We ran r²SCAN on Bi14O16(SO2)(SO4)4 (C2) and found that its in-plane effective electron mass m*<sub>e</sub>,∥ is 0.88 m_0, its electron DOS effective mass is 1.4 m_0, its effective density of states in the conduction band at 300 K is 3.9e+19 per cm³, its energy separation to the next conduction band is 0.11 eV, its effective mass of holes is 21 m_0 and its in-plane hole effective mass m*<sub>h</sub>,∥ is 15 m_0. We ran r2SCAN+rVV10 on BaCdF<sub>8</sub>Sn<sub>2</sub> (P2/m) and found that its in-plane effective electron mass m*<sub>e</sub>,∥ is 0.64 m_0, its electron DOS effective mass is 1.4 m_0, its effective density of states in the conduction band at 300 K is 4.4e+19 per cm³, its energy separation to the next conduction band is 0.13 eV, its effective mass of holes is 2.7 m_0 and its in-plane hole effective mass m*<sub>h</sub>,∥ is 1.8 m_0. When HfNpS<sub>4</sub> (C2/m) is calculated with r2SCAN+rVV10, the in-plane effective electron mass m*<sub>e</sub>,∥ is 3.2 m_0, the electron DOS effective mass is 4.3 m_0, the effective density of states in the conduction band at 300 K is 2.3e+20 per cm³, the energy separation to the next conduction band of the same spin is 0.01 eV, the effective mass of holes is 4.5 m_0 and the in-plane hole effective mass m*<sub>h</sub>,∥ is 3.5 m_0. When Cl<sub>4</sub>CuSc (C2/c) is calculated with r2SCAN+rVV10, the in-plane effective electron mass m*<sub>e</sub>,∥ is 1.9 m_0, the electron DOS effective mass is 2.7 m_0, the effective density of states in the conduction band at 300 K is 1.1e+20 per cm³, the energy separation to the next conduction band is 0.00 eV, the effective mass of holes is 4.6 m_0 and the in-plane hole effective mass m*<sub>h</sub>,∥ is 3.4 m_0. When Ca2(OH)2IBr (Cm) is calculated with r²SCAN, the in-plane effective electron mass m*<sub>e</sub>,∥ is 0.38 m_0, the electron DOS effective mass is 0.36 m_0, the effective density of states in the conduction band at 300 K is 5.5e+18 per cm³, the energy separation to the next conduction band is 1.33 eV, the effective mass of holes is 1.0 m_0 and the in-plane hole effective mass m*<sub>h</sub>,∥ is 0.67 m_0. When C4H6CdClN3O3S (P-1, #2) is calculated with r2SCAN+rVV10, the in-plane effective electron mass m*<sub>e</sub>,∥ is 2.9 m_0, the electron DOS effective mass is 4.1 m_0, the effective density of states in the conduction band at 300 K is 2.1e+20 per cm³, the energy separation to the next conduction band is 0.02 eV, the effective mass of holes is 3.6 m_0 and the in-plane hole effective mass m*<sub>h</sub>,∥ is 2.7 m_0. When Cl<sub>4</sub>CoMg (P2/m) is calculated with r2SCAN+U+rVV10, the in-plane effective electron mass m*<sub>e</sub>,∥ is 33 m_0, the electron DOS effective mass is 19 m_0, the effective density of states in the conduction band at 300 K is 2.1e+21 per cm³, the energy separation to the next conduction band of the same spin is 0.61 eV, the effective mass of holes is 1.8 m_0 and the in-plane hole effective mass m*<sub>h</sub>,∥ is 1.3 m_0. We ran r2SCAN+rVV10 on At<sub>4</sub>CaSr (P2/m) and found that its in-plane effective electron mass m*<sub>e</sub>,∥ is 0.28 m_0, its electron DOS effective mass is 0.29 m_0, its effective density of states in the conduction band at 300 K is 4e+18 per cm³, its energy separation to the next conduction band is 0.21 eV, its effective mass of holes is 0.72 m_0 and its in-plane hole effective mass m*<sub>h</sub>,∥ is 1.5 m_0. When NH<sub>4</sub>NaPO<sub>3</sub>F·H<sub>2</sub>O (Pc) is calculated with r2SCAN+rVV10, the in-plane effective electron mass m*<sub>e</sub>,∥ is 0.52 m_0, the electron DOS effective mass is 0.52 m_0, the effective density of states in the conduction band at 300 K is 9.4e+18 per cm³, the energy separation to the next conduction band is 1.73 eV, the effective mass of holes is 24 m_0 and the in-plane hole effective mass m*<sub>h</sub>,∥ is 21 m_0. When ClH<sub>4</sub>Tl (C2/m) is calculated with r2SCAN+rVV10, the in-plane effective electron mass m*<sub>e</sub>,∥ is 0.57 m_0, the electron DOS effective mass is 1.2 m_0, the effective density of states in the conduction band at 300 K is 3.1e+19 per cm³, the energy separation to the next conduction band is 0.31 eV, the effective mass of holes is 0.53 m_0 and the in-plane hole effective mass m*<sub>h</sub>,∥ is 0.35 m_0. We ran r²SCAN on LaBi5O9 (Cm) and found that its in-plane effective electron mass m*<sub>e</sub>,∥ is 0.81 m_0, its electron DOS effective mass is 2.4 m_0, its effective density of states in the conduction band at 300 K is 9.2e+19 per cm³, its energy separation to the next conduction band is 1.09 eV, its effective mass of holes is 3.6 m_0 and its in-plane hole effective mass m*<sub>h</sub>,∥ is 2.4 m_0. When K2Hg(NO3)2 (C2/m) is calculated with r²SCAN, the in-plane effective electron mass m*<sub>e</sub>,∥ is 2.3 m_0, the electron DOS effective mass is 2.0 m_0, the effective density of states in the conduction band at 300 K is 7.2e+19 per cm³, the energy separation to the next conduction band is 0.49 eV, the effective mass of holes is 3.2 m_0 and the in-plane hole effective mass m*<sub>h</sub>,∥ is 2.3 m_0. We ran r2SCAN+rVV10 on DyI<sub>3</sub> (C2/m) and found that its in-plane effective electron mass m*<sub>e</sub>,∥ is 0.72 m_0, its electron DOS effective mass is 1.0 m_0, its effective density of states in the conduction band at 300 K is 2.6e+19 per cm³, its energy separation to the next conduction band is 0.22 eV, its effective mass of holes is 1.3 m_0 and its in-plane hole effective mass m*<sub>h</sub>,∥ is 2.3 m_0. We ran r2SCAN+rVV10 on MoP2O8 (P21212) and found that its in-plane effective electron mass m*<sub>e</sub>,∥ is 4.3 m_0, its electron DOS effective mass is 11 m_0, its effective density of states in the conduction band at 300 K is 8.6e+20 per cm³, its energy separation to the next conduction band is 0.00 eV, its in-plane hole effective mass m*<sub>h</sub>,∥ is 48 m_0 and its hole DOS effective mass is 20 m_0. When C<sub>4</sub>H<sub>8</sub>ClCuOS (P2<sub>1</sub>/c) is calculated with r2SCAN+rVV10, the in-plane effective electron mass m*<sub>e</sub>,∥ is 3.6 m_0, the electron DOS effective mass is 3.0 m_0, the effective density of states in the conduction band at 300 K is 1.3e+20 per cm³, the energy separation to the next conduction band is 0.00 eV, the effective mass of holes is 8.0 m_0 and the in-plane hole effective mass m*<sub>h</sub>,∥ is 5.4 m_0. We ran r2SCAN+rVV10 on BiFS (Pnma) and found that its in-plane effective electron mass m*<sub>e</sub>,∥ is 0.35 m_0, its electron DOS effective mass is 1.2 m_0, its effective density of states in the conduction band at 300 K is 3.4e+19 per cm³, its energy separation to the next conduction band is 0.00 eV, its effective mass of holes is 0.90 m_0 and its in-plane hole effective mass m*<sub>h</sub>,∥ is 0.88 m_0.